Calculations on Zr3MnO (Pm-3m, cubic) with PET-OMat-S (machine-learned potential) yield a bulk modulus B0 of 125 GPa.

Calculations on ScMnRh2 (P4/mmm) with PET-OMat-S (machine-learned potential) (remark: without LO-TO splitting) yield a maximum zone-center phonon frequency (no LO-TO splitting) of 250 cm⁻¹.